First-principles data

1. FeRh2Pt (space group Pmm2, no. 25): r2SCAN net magnetization 1.01 μ_B/atom
2. cobalt(II) fluorosulfate (space group P-3, no. 147), atomically thin sheet, 1-layer-thick film: r²SCAN+rVV10 net magnetization 0.27 μ_B/atom
3. RhPt5 (space group P4/mmm, no. 123): r2SCAN net magnetization 0.00 μ_B/atom
4. Y2HfO5 (space group C2/m, no. 12): r2SCAN net magnetization 0.00 μ_B/atom
5. Co2Rh5Pt2 (space group C2/m, no. 12): r2SCAN net magnetization 0.86 μ_B/atom
6. IrNi5 (space group P-62m, no. 189), at p = 4 GPa: AM05 net magnetization 0.63 μ_B/atom
7. Y2PtSe5 (space group Pbam): r²SCAN+rVV10 net magnetization 0.00 μ_B/atom
8. Cr3Fe5 (space group Cmmm, no. 65): PBEsol (remark: doubtful) net magnetization 0.39 μ_B/atom
9. tungsten trioxide (space group P-3c1, no. 165): HSE06 net magnetization 0.00 μ_B/atom
10. TiV5Mo2 (space group I4/mmm, no. 139): r2SCAN net magnetization 0.37 μ_B/atom
11. RbAgNpCl6 (space group P-31c): r²SCAN+rVV10 net magnetization 0.33 μ_B/atom
12. CrFeCo4Al2 (space group R-3m, no. 166): r2SCAN net magnetization 1.01 μ_B/atom
13. AgMnF4 (space group P21/c, no. 14): r²SCAN+U net magnetization 0.67 μ_B/atom
14. YbFe4Ge2 (space group P42/mnm), (100) surface, 7.1 Å film: rMS-RPBEl (remark: 4f moments left out) net magnetization 0.88 μ_B/atom
15. NaNpCl5 (space group C2/c): r²SCAN+U net magnetization 0.43 μ_B/atom
16. TiAg3 (space group P4/nmm, no. 129): r2SCAN net magnetization 0.00 μ_B/atom